Task: estimate the OFR2 result for LiNCO (R3m, No. 160).
Answer: atomic volume 10.5 A^3/atom

Task: estimate the PBEsol result for HoSb₂O₄I (P4/mmm, No. 123).
Answer: atomic volume 16.8 A^3/atom

Q: What does PET-MAD-S 1.6+D3(BJ) (machine-learned potential) give for the rubidium silver cadmium telluride RbAgCdTe₂ (I-4m2, No. 119)?
A: The atomic volume is 31.3 A^3/atom.

Task: estimate the r2SCAN result for intermetallic Ca₅PdCu₄ (P4/mmm, No. 123).
Answer: atomic volume 22.0 A^3/atom

Q: What does SevenNet-l3i5 (machine-learned potential) give for ordered Cd₀.₇₅Hg₀.₂₅Te (R3m, No. 160)?
A: The atomic volume is 36.5 A^3/atom.

Q: What does r2SCAN give for BaMg2AuZn (I4mm)?
A: The atomic volume is 25.5 A^3/atom.

Q: What does PBEsol give for intermetallic TaMn₄Al₃ (P4/mmm, No. 123)?
A: The atomic volume is 12.8 A^3/atom.

Q: What does r2SCAN give for the radium gold indium oxide Ra₂AuInO₄ (P4/mmm, No. 123) ((110)-plane biaxial strain: +1.5%)?
A: The atomic volume is 19.5 A^3/atom.

Q: What does HSE06 give for SrCa4Bi2O2 (Pmm2)?
A: The atomic volume is 25.2 A^3/atom.

Q: What does r²SCAN+rVV10 give for Rb2LaBiTe4 (P2/m)?
A: The atomic volume is 39.4 A^3/atom.

Task: estimate the r2SCAN result for intermetallic Pt₅Zn₄In (P4/mmm, No. 123).
Answer: atomic volume 14.8 A^3/atom

Q: What does PBEsol give for the potassium magnesium antimonide KMg₄Sb₃ (R-3m, No. 166) ((0001)-plane biaxial strain: +3%)?
A: The atomic volume is 31.1 A^3/atom.